DFT results

Crystal  Space group  System  Functional  Result
Ba4Ir3O12Ta  #166  at 600 K  r2SCAN  phonon thermal conductivity 2.5 W m⁻¹ K⁻¹; lattice thermal conductivity κ_l in the absence of isotopic disorder 2.5 W m⁻¹ K⁻¹; phonon thermal conductivity κ_ph in grains of size 100 nm 2.2 W m⁻¹ K⁻¹; lattice thermal diffusivity 0.87 mm²/s; C_V 2.81 MJ/(m³ K); anharmonic linewidth/frequency (heat-capacity-weighted, %) 3.5
Al4Mn2Sc  #139  -  r2SCAN  average QTAIM charge of Sc 1.41 e; average QTAIM charge of Mn -0.39 e; average QTAIM charge of Al -0.16 e